[vdW-DF2] PtAg3 (Pm-3m), external pressure of 2 GPa: wavenumber of the lowest-lying optical phonon at the Brillouin zone centre (negative if imaginary) = 93.56 cm-1